First-principles data

When LaCuMg2S4 (space group Cmcm) is calculated with r²SCAN, the electron density of states mass is 0.52 m_e, the effective density of conduction states at 300 K is 9.4e+18 per cm³, the distance to the next conduction band is 0.33 eV, the hole mass is 1.1 m_e, the hole density of states mass is 1.1 m_e and the effective density of valence states at 300 K is 2.7e+19 per cm³.
We ran r2SCAN+rVV10 on C12H14N2NiO8 (space group P-1) and found that its electron density of states mass is 3.5 m_e, its effective density of conduction states at 300 K is 1.7e+20 per cm³, its distance to the next conduction band of its spin is 0.14 eV, its distance to the conduction bottom of the other spin is 0.02 eV, its hole mass is 18 m_e and its hole density of states mass is 9.1 m_e.
When Li4NdHo3Se8 (space group R-3m) is calculated with r²SCAN, the electron density of states mass is 0.92 m_e, the effective density of conduction states at 300 K is 2.2e+19 per cm³, the distance to the next conduction band is 0.00 eV, the hole mass is 0.77 m_e, the hole density of states mass is 2.1 m_e and the effective density of valence states at 300 K is 7.6e+19 per cm³.
We ran r²SCAN on KCd2Zn2P3 (space group R-3m) and found that its electron density of states mass is 0.12 m_e, its effective density of conduction states at 300 K is 1.1e+18 per cm³, its distance to the next conduction band is 0.70 eV, its hole mass is 0.62 m_e, its hole density of states mass is 1.6 m_e and its effective density of valence states at 300 K is 5.2e+19 per cm³.
When Cs6HF5 (space group C2/m) is calculated with r2SCAN+rVV10, the electron density of states mass is 1.4 m_e, the effective density of conduction states at 300 K is 4.2e+19 per cm³, the distance to the next conduction band is 0.38 eV, the hole mass is 15 m_e, the hole density of states mass is 17 m_e and the effective density of valence states at 300 K is 1.7e+21 per cm³.
When ordered Ba0.5Ca1.5Ge (space group Pmc21) is calculated with r²SCAN, the electron density of states mass is 0.32 m_e, the effective density of conduction states at 300 K is 4.6e+18 per cm³, the distance to the next conduction band is 0.64 eV, the hole mass is 0.77 m_e, the hole density of states mass is 1.5 m_e and the effective density of valence states at 300 K is 4.6e+19 per cm³.
We ran r2SCAN+rVV10 on K3CeNp2Se6 (space group C2/m) and found that its electron density of states mass is 1.2 m_e, its effective density of conduction states at 300 K is 3.4e+19 per cm³, its distance to the next conduction band of its spin is 0.09 eV, its distance to the conduction bottom of the other spin is 0.38 eV, its hole density of states mass is 15 m_e and its effective density of valence states at 300 K is 1.5e+21 per cm³.
We ran r²SCAN on TbErAg2S4 (space group Cmm2) and found that its electron density of states mass is 0.57 m_e, its effective density of conduction states at 300 K is 1.1e+19 per cm³, its distance to the next conduction band is 0.17 eV, its hole mass is 0.71 m_e, its hole density of states mass is 0.69 m_e and its effective density of valence states at 300 K is 1.4e+19 per cm³.
When Cu5Mn2(PO4)4(OH)2 (space group P-1) is calculated with r2SCAN+U, the electron density of states mass is 15 m_e, the effective density of conduction states at 300 K is 1.4e+21 per cm³, the distance to the next conduction band of its spin is 0.03 eV, the hole mass is 36 m_e, the hole density of states mass is 15 m_e and the effective density of valence states at 300 K is 1.4e+21 per cm³.
We ran r²SCAN on K3SmEr2O6 (space group C2/m) and found that its electron density of states mass is 1.4 m_e, its effective density of conduction states at 300 K is 4.3e+19 per cm³ and its distance to the next conduction band is 0.74 eV.
When SrLaCuSe3 (space group Pnma) is calculated with r2SCAN+rVV10, the electron density of states mass is 0.58 m_e, the effective density of conduction states at 300 K is 1.1e+19 per cm³, the distance to the next conduction band is 0.14 eV, the hole mass is 1.1 m_e, the hole density of states mass is 2.3 m_e and the effective density of valence states at 300 K is 8.9e+19 per cm³.
When SrCuTaS4 (space group P21/m) is calculated with r2SCAN+rVV10, the electron density of states mass is 4.5 m_e, the effective density of conduction states at 300 K is 2.4e+20 per cm³, the distance to the next conduction band is 0.00 eV, the hole mass is 2.8 m_e, the hole density of states mass is 3.5 m_e and the effective density of valence states at 300 K is 1.7e+20 per cm³.